| crystal | space group | theory | result |
|---|---|---|---|
| Ga$_{9}$Cu$_{2}$La$_{3}$ | Immm | DFT (r2SCAN) | ε$_{2}$ at 3 eV excluding the intraband (Drude) term 16; ε$_{2}$ at 5 eV excluding the intraband (Drude) term 8.6 |
| BaAg4Sn6 | P-6m2 | DFT (r2SCAN) | ε$_{2}$ at 3 eV excluding the intraband (Drude) term 11; ε$_{2}$ at 5 eV excluding the intraband (Drude) term 3.4 |
| ReTmSr$_{2}$O$_{6}$ | Fm$\bar{3}$m | DFT (r2SCAN) | ε$_{2}$ at 0.5 eV excluding the intraband (Drude) term 1.1; ε$_{2}$ at 0.75 eV excluding the intraband (Drude) term 0.26; ε$_{2}$ at 1 eV excluding the intraband (Drude) term 0.08; ε$_{2}$ at 1.25 eV excluding the intraband (Drude) term 0.01; ε$_{2}$ at 1.5 eV excluding the intraband (Drude) term 0.00; ε$_{2}$ at 2 eV excluding the intraband (Drude) term 0.00 |
| CoTh$_{2}$B$_{10}$ | Pbam | DFT (r2SCAN) | ε$_{2}$ at 0.5 eV excluding the intraband (Drude) term 40; ε$_{2}$ at 0.75 eV excluding the intraband (Drude) term 24; ε$_{2}$ at 1 eV excluding the intraband (Drude) term 23; ε$_{2}$ at 1.25 eV excluding the intraband (Drude) term 20; ε$_{2}$ at 1.5 eV excluding the intraband (Drude) term 16; ε$_{2}$ at 2 eV excluding the intraband (Drude) term 9.9 |